NiZnBi (P21/m) was studied in r²SCAN, where its E$_{hull}$ equals 134 meV/atom, its cohesive energy (E$_{coh}$) equals 2.84 eV/atom, its DOS at the Fermi level equals 0.32 per eV per atom, its bare linear specific-heat coefficient γ$_{b}$ equals 2.28 mJ/(mol K²), its D$_{calc}$ equals 10.2 g/cm3 and its E$_{form}$ (SOC) equals 0.004 eV/atom.
InAsO4 (I41/amd) was studied in GGA-PBEsol, where its constant-pressure heat capacity at 300 K equals 112.92 J/(mol K), its S_298.15 equals 123.24 J/(mol K) and its zero-frequency electronic refractive index (directional average) equals 2.036. Experimentally, InAsO4 (phase not stated) has a heat capacity of 119.32 J/(mol K) (298 K).
hexagonal Zr$_{3}$Co$_{2}$Sn$_{3}$ (P$\bar{6}$2m) was studied in PBEsol+DMFT, where its electronic specific-heat coefficient γ equals 19.192 mJ/(mol K²).
trigonal K$_{3}$Cu$_{2}$HgF$_{9}$ (P$\bar{3}$m1) was studied in r²SCAN, where its E$_{hull}$ equals 38 meV/atom, its cohesive energy (E$_{coh}$) equals 3.53 eV/atom, its DOS at the Fermi level equals 0.12 per eV per atom, its bare linear specific-heat coefficient γ$_{b}$ equals 4.2 mJ/(mol K²), its D$_{calc}$ equals 4.70 g/cm3 and its E$_{form}$ (SOC) equals -2.278 eV/atom.
D019 Fe3Sn (P63/mmc) (-2.4% biaxial strain in the (0001) plane) was studied in PBEsol+DMFT, where its electronic specific-heat coefficient γ equals 151.64 mJ/(mol K²).
Within r²SCAN, rhombohedral V$_{3}$W$_{3}$Al$_{2}$ (R32) is found to have a cohesive energy (E$_{coh}$) of 5.81 eV/atom, a DOS at the Fermi level of 0.81 per eV per atom, a bare linear specific-heat coefficient γ$_{b}$ of 15.36 mJ/(mol K²), a D$_{calc}$ of 10.88 g/cm3 and an E$_{form}$ (SOC) of -0.165 eV/atom.
Within r²SCAN, α-copper(II) pyrophosphate (Cu2P2O7) is found to have a molar heat capacity at constant volume at 50 K of 31 J/(mol K), a molar heat capacity at constant volume at 100 K of 76 J/(mol K), a molar heat capacity at constant volume at 200 K of 141 J/(mol K), a molar heat capacity at constant volume at 298 K of 180 J/(mol K), a molar heat capacity at constant volume at 600 K of 238 J/(mol K) and a molar heat capacity at constant volume at 1000 K of 258 J/(mol K).
orthorhombic Cs$_{2}$Te$_{2}$ (Pbam) was studied in r2SCAN+rVV10, where its molar heat capacity at constant volume at 50 K equals 73.2 J/(mol K), its molar heat capacity at constant volume at 100 K equals 90.8 J/(mol K), its molar heat capacity at constant volume at 200 K equals 97.2 J/(mol K), its molar heat capacity at constant volume at 298 K equals 98.8 J/(mol K), its molar heat capacity at constant volume at 600 K equals 99.6 J/(mol K) and its molar heat capacity at constant volume at 1000 K equals 99.6 J/(mol K).